Simulation summary

- amorphous Co81Sc12B7: r²SCAN (remark: a learned potential made the glass) phonon entropy at 300 K 3.51 k_B per atom, zero-point energy 38.7 meV/atom
- amorphous Ge35As33Te32: r²SCAN+rVV10 (remark: a learned potential made the glass) phonon entropy at 300 K 5.00 k_B per atom, zero-point energy 24.9 meV/atom
- amorphous Al57Si23K20 oxide: r²SCAN+rVV10 (remark: a learned potential made the glass; the cells have voids) phonon entropy at 300 K 2.00 k_B per atom, zero-point energy 88.1 meV/atom
- amorphous As21Sb16Te13Se50: r²SCAN+rVV10 (remark: a learned potential made the glass) phonon entropy at 300 K 5.35 k_B per atom, zero-point energy 23.0 meV/atom